Compound & Symmetry & Theory & Long-wavelength refractive index & High-frequency dielectric constant & 589 nm refractive index & Optical anisotropy Δn in the long-wavelength limit & Optical anisotropy Δn (589 nm) & Lowest photon energy with direct absorption coefficient α$_{dir}$ ≥ 1 μm⁻¹ [eV] \\
\hline
Ba$_{4}$CaMo$_{3}$O$_{12}$ & Immm & r²SCAN+U shifted to the HSE06 gap & 2.48 & 6.13 & 2.20 & 0.047 & 0.784 & 1.53 \\